C11H8N2 [Fdd2] by r2SCAN + SOC -> spin-splitting energy ΔE (VB) 0.00 meV, conduction band spin-splitting energy 0.00 meV
SrAl4O7 [C2/c] by derived from diffusion Monte Carlo on cohesion (with LDA's fixed nodes) and from the RPA on formation and cohesion (on r2SCAN's orbitals) -> RPA underbinding in the cohesive energy 0.28 eV atom⁻¹
ScHf2Te4 [C2/m] by r2SCAN+rVV10 -> size of the Hf NMR quadrupolar coupling C_Q 761 MHz, Hf NQR frequency ν_NQR (highest line) 161 MHz
BaRuCl6 [C2/c] by r2SCAN+rVV10 -> electron effective mass along b 23 m₀, electron effective mass perpendicular to the bc plane 26 m₀, effective mass of electrons along the crystallographic c axis 26 m₀